With r2SCAN, we obtain for the (100) facet of HfTa2P (Cmcm) (top layer HfTa2P, then HfTa2P) an isotropic part of the surface stress tensor (positive for tension) of 2.9 N/m.
With r2SCAN, we obtain for the (110) facet of DyCu4Ag (F-43m) (top layer half a plane of Cu, then DyCu2Ag) an isotropic part of the surface stress tensor (positive for tension) of 1.0 N/m.
Calculations on the (001) facet of Ca5Cu6O12 (P2/c) (top layer half a plane of Cu, then O and Ca) with r2SCAN yield an isotropic part of the surface stress tensor (positive for tension) of 0.4 N/m.
Calculations on the (10-10) facet of CdI2-type germanium diiodide (top layer I, then Ge) with r²SCAN+rVV10 yield an isotropic part of the surface stress tensor (positive for tension) of 0.0 N/m.
With r2SCAN, we obtain for the (100) surface of Cu2CdGeSe2S2 (C2) (ending in half a plane of Cu over SeS) an isotropic part of the surface stress tensor (positive for tension) of 0.0 N/m.
With r2SCAN, we obtain for the (11-22) surface of Zr5Pb3S (P63/mcm) (ending in Pb over 2 Zr) an isotropic part of the surface stress tensor (positive for tension) of 1.6 N/m.
Calculations on the (011) facet of YPSe3S (P-1) (top layer Se (out of YSe), then Se, P, Y (out of YSe) and S) with r²SCAN+rVV10 yield an isotropic part of the surface stress tensor (positive for tension) of 0.0 N/m.
Calculations on the (001) surface of Ti4ZnGa3 (Fmmm) (ending in half a plane of ZnGa over 2 Ti) with r2SCAN yield an isotropic part of the surface stress tensor (positive for tension) of 1.1 N/m.
With r2SCAN, we obtain for the (100) surface of LaMg4Pd (Pmma) (ending in half a plane of Mg over Mg and LaMgPd) an isotropic part of the surface stress tensor (positive for tension) of 0.5 N/m.
With r2SCAN, we obtain for the (010) surface of La2AgSi2 (C2/m) (ending in La2AgSi2 over La2AgSi2) an isotropic part of the surface stress tensor (positive for tension) of 0.7 N/m.
Calculations on the (111) facet of antiperovskite Sr3SnO (Pm-3m) (top layer half a plane of O, then Sr3Sn) with r²SCAN+rVV10 yield an isotropic part of the surface stress tensor (positive for tension) of -0.4 N/m.
With r2SCAN, we obtain for the (100) surface of Sc3Hf2Si4 (P41212) (ending in 2 Si over Sc) an isotropic part of the surface stress tensor (positive for tension) of 1.6 N/m.